Computed values

r²SCAN gives Cd₃Hg₂ZnSbSe₅ (No. 1) (closely spaced impurity pair) (remark: doubtful) an interaction energy of the pair (negative for attraction) of -0.772 eV.

LDA predicts that Sr₃Hf₃HO₈ (No. 1) (closely spaced impurity pair) (remark: doubtful: it includes the strain energy of another functional's geometry) has an interaction energy of the pair (negative for attraction) of -0.760 eV.

MACE-MPA-0 (machine-learned potential) predicts that a 2D form of Zr₆S₃Se₈Cl (dopants on mutually distant sites) has an interaction energy of the pair (negative for attraction) of 0.230 eV.